First-principles data

At the r2SCAN+rVV10 level, TlAuTc2O8 (C2/m) shows an electron mass (along b) of 1.4 m_e, an electron mass (at 8° from a) of 4.0 m_e and an electron mass (at 8° from the normal to the ab plane) of 30 m_e.
According to HSE06, the point defect Pt_{i} in glassy O-Hf (33.3 at.% Hf, balance O) (avg. over sites) (remark: this method failed its lab check; a learned potential made the glass) has a transition level above valence band (+1/0) of 2.28 eV, a transition level below conduction band (+1/0) of 3.34 eV, a transition level above valence band (0/-1) of 4.63 eV, a transition level below conduction band (0/-1) of 0.99 eV, a transition level above valence band (+4/+2) of 1.19 eV and a transition level below conduction band (+4/+2) of 4.43 eV.
At the r2SCAN level, In13Sn3 (Amm2) shows a nearest neighbours (In–Sn) of 3.12 Å, a nearest neighbours (Sn–Sn) of 3.13 Å and a nearest neighbours (In–In) of 3.15 Å.
At the LDA level, ordered AlSb0.6As0.4 (Cm) shows a formation energy of -0.30 eV per atom.
According to r2SCAN, K5La4Si4O16F (I-4) has an electron Frohlich coupling of 26.4 and a mean longitudinal polar phonon of 53 meV.
At the HSE06 level, K2InSb (Pbcm) shows a calculated least direct gap of 0.18 eV, a calculated band gap with spin-orbit coupling of 0.12 eV and a calculated least direct gap with spin-orbit coupling of 0.13 eV.
According to PET-OMat-S (machine-learned potential), Hg5S2Se2Te (I-4m2) has a volume of 30.4 Å³ per atom.
According to r2SCAN, Ca2AgGa6Sn (P-4m2) has an electrons per atom (filled shells, Ag 4d) of 9.8, a band centre from the Fermi level (filled shells, Ag 4d) of -5.43 eV, an electrons per atom (filled shells, Ga 4s) of 1.1, a band centre from the Fermi level (filled shells, Ga 4s) of -6.98 eV, an electrons per atom (filled shells, Ga 4p) of 2.4 and a band centre from the Fermi level (filled shells, Ga 4p) of -3.60 eV.